Computed values

Formula	Symmetry	Theory	Bulk modulus K [GPa]	lab value
β-CN2Sr	-	r2SCAN meta-GGA	62	-
Al2CrInS6	C2/c, monoclinic	r2SCAN meta-GGA	79	-
Al8Mn4Pr	I4/mmm, tetragonal	r2SCAN meta-GGA	91	-
AlLa3S7Ti	P63, hexagonal	r2SCAN meta-GGA	59	-
La2Rh4Sb3Zr	P-4m2, tetragonal	r2SCAN meta-GGA	113	-
AgNi(SO4)2	P-1	r2SCAN+U	30	-
AsBi4La8Te3	R-3m, rhombohedral	r2SCAN+rVV10	58	-
AgAlCl4	I-4	r2SCAN+rVV10	13	-
AgLa2Sn3	Cm, monoclinic	GGA-PBEsol	67	-
AlMo2Nb	Ama2, orthorhombic	r2SCAN meta-GGA	212	-
GaMgRu	I4mm, tetragonal	r2SCAN meta-GGA	99	-
AgCuGePbS3Se	P1, triclinic	HSE06 hybrid DFT	16	-
CaZn2IrO6	C2/c	r2SCAN meta-GGA	137	-
Pb2SrTe3	P-3m1, trigonal	HSE06 hybrid DFT	39	-
Ga2LaMgPd	Imm2, orthorhombic	r2SCAN meta-GGA	78	-
BaO14Sr4U3	Cmce, orthorhombic	r2SCAN meta-GGA	102	-
Mg4Pd5Sn	P4/mmm, tetragonal	r2SCAN meta-GGA	107	-
Ca4Nb2O9	P21/c, monoclinic	r2SCAN meta-GGA	130	-
B4EuRu	Pbam, orthorhombic	r2SCAN meta-GGA	206	-
C5MoNb4	R-3m, rhombohedral	r2SCAN meta-GGA	318	-
Cu8MoO32V7	P1, triclinic	r2SCAN+U+rVV10	92	-
BiNbO4	Cm, monoclinic	GGA-PBEsol	81	-
FeRhSb6	C2/m, monoclinic	r2SCAN meta-GGA	85	-
rocksalt SYb	-	LAK	68	bulk modulus = 74 GPa
BNNiZr	P4/nmm, tetragonal	r2SCAN meta-GGA	256	-
Hg5Se	C2/m	r2SCAN+rVV10	46	-
Al4O3Te3	Cm, monoclinic	MACE-MPA-0 (machine-learned potential)	49	-
AsMnNi	F-43m, cubic	r2SCAN meta-GGA	129	-
Ba2GaInS5	Cmc21, orthorhombic	r2SCAN+rVV10	48	-
VFe4Co	P4/mmm	r2SCAN meta-GGA	166	-
BaMnS4Sr2	Cmcm, orthorhombic	r2SCAN+rVV10	50	-
BaMg4Cu	Pmma	r2SCAN meta-GGA	29	-